First-principles data

| Crystal | Space group | Method | Result | expt. |
|---|---|---|---|---|
| monoclinic LiMnSn2S6 | C2/m | DFT-PBE | crystal density 3.72 g cm⁻³; cohesive energy Ec 3.62 eV/atom; Fermi-level density of states 0.15 per eV per atom | - |
| monoclinic Sr2ScSbO6 | P2_1/c | DFT-r2SCAN | crystal density 5.58 g cm⁻³; energy relative to competing phases -95 meV atom⁻¹; cohesive energy Ec 5.69 eV/atom | Sr2ScSbO6 (tetragonal): density 5.49 g/cm³ |
| Heusler ScCu2Ga | Fm-3m | DFT-r2SCAN | crystal density 6.97 g cm⁻³; cohesive energy Ec 4.06 eV/atom; Fermi-level density of states 0.32 per eV per atom | - |
| double perovskite La2MnFeO6 | P2_1/c | r2SCAN+U | crystal density 6.56 g cm⁻³; energy relative to competing phases 18 meV atom⁻¹ | - |
| cubic HfCoP | F-43m | DFT-r2SCAN | crystal density 9.95 g cm⁻³; cohesive energy Ec 5.76 eV/atom | - |
| rhombohedral BaRuF6 | R-3 | r2SCAN+rVV10 | crystal density 5.31 g cm⁻³; energy relative to competing phases -150 meV atom⁻¹; cohesive energy Ec 4.73 eV/atom | - |
| PbSn2O6 | P42/mnm | r2SCAN+rVV10 | crystal density 7.91 g cm⁻³; energy relative to competing phases 10 meV atom⁻¹; cohesive energy Ec 4.65 eV/atom | - |
| monoclinic K2SiTe3 | C2/m | DFT-r2SCAN | crystal density 3.45 g cm⁻³; energy relative to competing phases 12 meV atom⁻¹; cohesive energy Ec 2.98 eV/atom | - |
| BaAl2Si2 | I4/mmm | DFT-PBEsol | crystal density 3.86 g cm⁻³; Fermi-level density of states 0.23 per eV per atom | - |
| monoclinic CaCo2O4 | P2/m | r2SCAN+U | crystal density 4.96 g cm⁻³; energy relative to competing phases 76 meV atom⁻¹ | - |
| monoclinic Cs2PdSe4 | C2/m | r2SCAN+rVV10 | crystal density 4.97 g cm⁻³; energy relative to competing phases -1 meV atom⁻¹; cohesive energy Ec 3.26 eV/atom | - |
| monoclinic PbHSeBr | C2/m | optB86b-vdW | crystal density 5.98 g cm⁻³; energy relative to competing phases 55 meV atom⁻¹ | - |
| BaCrAsF | P4/nmm | DFT-r2SCAN | crystal density 5.41 g cm⁻³; energy relative to competing phases -17 meV atom⁻¹; cohesive energy Ec 4.36 eV/atom; Fermi-level density of states 0.33 per eV per atom | - |
| orthorhombic scandium chromite | Pnma | r2SCAN+U | crystal density 4.83 g cm⁻³; energy relative to competing phases 23 meV atom⁻¹ | - |
| hexagonal MgRh6Sb4 | P-6m2 | DFT-r2SCAN | crystal density 9.60 g cm⁻³; cohesive energy Ec 4.50 eV/atom; Fermi-level density of states 0.48 per eV per atom | - |
| PaIr3Be | Pm-3m | DFT-r2SCAN | crystal density 17.55 g cm⁻³; cohesive energy Ec 6.90 eV/atom; Fermi-level density of states 0.27 per eV per atom | - |
| V6Co16Si7 | Fm-3m | DFT-r2SCAN | crystal density 7.34 g cm⁻³; energy relative to competing phases 109 meV atom⁻¹; cohesive energy Ec 5.01 eV/atom; Fermi-level density of states 0.70 per eV per atom | - |
| hexagonal TiWC2 | P6_3/mmc | DFT-r2SCAN | crystal density 10.50 g cm⁻³; cohesive energy Ec 7.57 eV/atom; Fermi-level density of states 0.09 per eV per atom | - |
| orthorhombic Be2B2O5 | Ima2 | DFT-r2SCAN | crystal density 2.66 g cm⁻³; cohesive energy Ec 6.42 eV/atom | - |
| tetragonal ScPt2 | I4/mmm | DFT-r2SCAN | crystal density 14.22 g cm⁻³; cohesive energy Ec 6.09 eV/atom; Fermi-level density of states 0.61 per eV per atom | - |
| rhombohedral germanium telluride | R-3m | r2SCAN+rVV10 | crystal density 4.80 g cm⁻³; cohesive energy Ec 3.22 eV/atom | GeTe (R3m): density 6.14 g/cm³, cohesive energy 589 kJ/mol, or 3.05 eV per atom (heats of formation) |
| SrLaFeTiO6 | F-43m | r2SCAN+U | crystal density 5.87 g cm⁻³; energy relative to competing phases 43 meV atom⁻¹ | - |
| KTi2Cl6 | P-31m | rev-vdW-DF2 | crystal density 2.44 g cm⁻³; energy relative to competing phases 40 meV atom⁻¹ | - |
| orthorhombic LaMg2Ni | Cmcm | DFT-PBE | crystal density 4.54 g cm⁻³; energy relative to competing phases -27 meV atom⁻¹; cohesive energy Ec 3.24 eV/atom; Fermi-level density of states 0.65 per eV per atom | - |